DFT results

| compound | symmetry | theory | result |
|---|---|---|---|
| Au3AsSe4 | P-43m, #215 | DFT-HSE06 | volume of the conventional unit cell (Z = 1) 204.2 Å³ |
| LiBiBr4 | R-3m, #166 | vdW-DF-C09 | volume of the unit cell (hexagonal axes) 492.9 Å³; number of atoms in the cell 18; volume per atom 27.38 Å³ |
| Rb3Bi2 | C2/c, #15 | PET-OMAD-S (machine-learned potential) | unit-cell volume (Z = 4) 901.0 Å³ |
| BaMnN3 | Cmcm | DFT-HSE06 | conventional cell volume 289.7 Å³; number of atoms in the cell 20 |
| NbRuN2Br2 | P-6m2 | DFT-PBEsol | conventional cell volume 102.4 Å³; number of atoms in the cell 6 |
| BaSr2Cu2Sc2O5Se2 | I4/mmm, #139 | DFT-r2SCAN | unit cell volume (28 atoms) 455.3 Å³ |
| CrAs2O7 | P-1 | r2SCAN+U | volume of the unit cell (10 atoms) 131.8 Å³ |
| C15 PrNi2 | - | DFT-PBE | cell volume V (24 atoms) 400.8 Å³; volume per atom 16.70 Å³ |
| LaGe | Cmcm, #63 | DFT-PBEsol | volume of the unit cell 412.3 Å³; number of atoms in the cell 16 |
| Sr5Te3SSe | Cm, #8 | SevenNet-0 (machine-learned potential) | unit-cell volume 693.6 Å³; number of formula units Z 2 |
| Li2PtSb | F-43m | DFT (LDA) | unit cell volume (16 atoms) 240.8 Å³ |
| LiLaS2 | R-3m, #166 | DFT-PBEsol | cell volume V (hexagonal axes, 12 atoms) 266.7 Å³ |
| Sr2InBiO6 | C2/m, #12 | MACE-MPA-0 (machine-learned potential) | volume of the unit cell 296.8 Å³; number of atoms in the cell 20 |
| Mg3Y2Au2 | Cmmm, #65 | HISS+SOC | volume of the conventional unit cell 338.1 Å³; number of formula units Z 2 |
| ScCuSnS3 | Cmc21, #36 | LC-ωPBE | unit cell volume 479.1 Å³; number of atoms in the cell 24; volume per atom 19.96 Å³ |
| AgSc2CSn | P4/mmm, #123 | DFT-PBEsol | unit cell volume (Z = 1) 87.22 Å³ |
| MgHgSi2As4 | I-4, #82 | r2SCAN+D3(BJ) | unit cell volume 372.8 Å³; number of formula units Z 2; volume per atom 23.30 Å³ |
| La6SiC2I6 | C2/m, #12 | r2SCAN+D3(BJ) | unit cell volume 1002 Å³; number of formula units Z 2 |
| Tb32MgPo31 | Pm-3m, #221 | r2SCAN+rVV10 | conventional cell volume 2005 Å³; number of atoms in the cell 64 |
| CaLaNiH5 | I4mm, #107 | DFT-r2SCAN | cell volume V 176.5 Å³; number of atoms in the cell 16 |
| Pd3CoPtNi5 | Pm, #6 | PET-OMat-S (machine-learned potential) | unit cell volume 127.6 Å³; number of formula units Z 1; volume per atom 12.76 Å³ |
| GaAl5N6 | R3, #146 | DFT-PBEsol | volume of the conventional unit cell (hexagonal axes) 387.3 Å³; number of atoms in the cell 36 |
| Mg2SiS4 | Pna21, #33 | DFT-r2SCAN | unit cell volume 637.8 Å³; number of formula units Z 4 |
| Mg2NbO3(BO3) | R3, #146 | r2SCANh | unit cell volume (hexagonal axes) 301.8 Å³; number of atoms in the cell 30 |